As1 La1 Pt2 Sb1 (P4/nmm, tetragonal) was studied in DFT (r2SCAN), where its La 5d projected DOS at the Fermi level (states/eV per La atom) equals 0.31, its La 4f projected DOS at the Fermi level (states/eV per La atom) equals 0.083, its Pt 5d projected DOS at the Fermi level (states/eV per Pt atom) equals 0.21, its Sb 5s projected DOS at the Fermi level (states/eV per Sb atom) equals 0.027, its Sb 5p projected DOS at the Fermi level (states/eV per Sb atom) equals 0.26 and its As 4s projected DOS at the Fermi level (states/eV per As atom) equals 0.022.
Within DFT (r2SCAN), Y2ScIn intermetallic (Imm2, orthorhombic) is found to have an Y 4d projected DOS at the Fermi level (states/eV per Y atom) of 1.01, a Sc 3d projected DOS at the Fermi level (states/eV per Sc atom) of 1.01, an In 5s projected DOS at the Fermi level (states/eV per In atom) of 0.009 and an In 5p projected DOS at the Fermi level (states/eV per In atom) of 0.36.
Within DFT (r2SCAN), HfCu2Al5 (I4/mmm) is found to have a Hf 5d projected DOS at the Fermi level (states/eV per Hf atom) of 0.48, a Cu 3d projected DOS at the Fermi level (states/eV per Cu atom) of 0.052 and an Al 3p projected DOS at the Fermi level (states/eV per Al atom) of 0.17.
ScRu2Bi intermetallic (Fm-3m, cubic) was studied in DFT (r2SCAN), where its Sc 3d projected DOS at the Fermi level (states/eV per Sc atom) equals 0.005, its Ru 4d projected DOS at the Fermi level (states/eV per Ru atom) equals 0.087, its Bi 6s projected DOS at the Fermi level (states/eV per Bi atom) equals 0.002 and its Bi 6p projected DOS at the Fermi level (states/eV per Bi atom) equals 0.006.
Within DFT (r2SCAN), Nb6PdPt intermetallic (Pm-3, cubic) is found to have a Nb 4d projected DOS at the Fermi level (states/eV per Nb atom) of 1.15, a Pd 4d projected DOS at the Fermi level (states/eV per Pd atom) of 0.52 and a Pt 5d projected DOS at the Fermi level (states/eV per Pt atom) of 0.50.
Within DFT (r2SCAN), the platinum germanide Pt5Ge (C2/m, monoclinic) is found to have a Pt 5d projected DOS at the Fermi level (states/eV per Pt atom) of 0.71, a Ge 4s projected DOS at the Fermi level (states/eV per Ge atom) of 0.064 and a Ge 4p projected DOS at the Fermi level (states/eV per Ge atom) of 0.16.
C4 N3 O1 Zr8 (R-3m, rhombohedral) was studied in DFT (r2SCAN), where its Zr 4d projected DOS at the Fermi level (states/eV per Zr atom) equals 0.34, its C 2p projected DOS at the Fermi level (states/eV per C atom) equals 0.091, its O 2p projected DOS at the Fermi level (states/eV per O atom) equals 0.084 and its N 2p projected DOS at the Fermi level (states/eV per N atom) equals 0.098.
Ca2Ni3CuGa4 (P-4m2) was studied in DFT (r2SCAN), where its Ca 3d projected DOS at the Fermi level (states/eV per Ca atom) equals 0.38, its Ni 3d projected DOS at the Fermi level (states/eV per Ni atom) equals 0.56, its Cu 3d projected DOS at the Fermi level (states/eV per Cu atom) equals 0.11, its Ga 4s projected DOS at the Fermi level (states/eV per Ga atom) equals 0.067 and its Ga 4p projected DOS at the Fermi level (states/eV per Ga atom) equals 0.47.